We ran PBEsol on AuZn5 (No. 11) and found that its cell volume (12 atoms) is 175.4 Å³. We ran PET-OMat-S+D3(BJ) (machine-learned potential) on tetragonal zinc phosphide and found that its cell volume (Z = 8) is 718.9 Å³.